At the r2SCAN meta-GGA level, ErPaO4 (erbium protactinium oxide) [P4/mmm, No. 123] shows a cell volume of 75.84 Å³ and a number of formula units Z of 1.
According to DFT (PBEsol), Cs2SnBr2Cl4 [I4/mmm] has a cell volume (Z = 2) of 581.0 Å³ and a volume per atom of 32.28 Å³.
According to r2SCAN meta-GGA, ScIn2AlN4 (scandium indium aluminum nitride) [R3m, No. 160] has a cell volume (hexagonal axes) of 270.4 Å³ and a number of formula units Z of 3.
At the DFT (PBE) level, Zn2SSe [P-4m2, No. 115] shows a cell volume of 87.87 Å³, a number of formula units Z of 1 and a volume per atom of 21.97 Å³.
At the MACE-MPA-0 (machine-learned potential) level, HfZrO4 (hafnium zirconium oxide) [C2/m, No. 12] shows a cell volume (24 atoms) of 351.1 Å³ and a volume per atom of 14.63 Å³.
At the vdW-DF-cx level, Hf2CBi2 [R-3m, No. 166] shows a cell volume (hexagonal axes, 15 atoms) of 324.1 Å³ and a volume per atom of 21.61 Å³.
At the HSE06 hybrid DFT level, LiBiO3 (lithium bismuth oxide) [Pccn, No. 56] shows a cell volume (40 atoms) of 465.2 Å³.
At the r2SCAN meta-GGA level, YO2 [C2/m] shows a cell volume (12 atoms) of 154.4 Å³ and a volume per atom of 12.87 Å³.
According to PBE+D3(BJ), Zr5SSe9 [P3m1, No. 156] has a cell volume of 361.3 Å³ and a number of formula units Z of 1.
At the r2SCAN+rVV10 level, MoPt2S6 [C2/m] shows a cell volume of 343.1 Å³ and a number of atoms in the cell of 18.
According to MACE-MPA-0 (machine-learned potential), UAg2Si2 (uranium silver silicide) [I4/mmm, No. 139] has a cell volume (10 atoms) of 184.9 Å³ and a volume per atom of 18.49 Å³.
According to DFT (PBEsol), the Zr-Ti-Sn compound ZrTiSn [P-62m, No. 189] has a cell volume (Z = 3) of 182.6 Å³.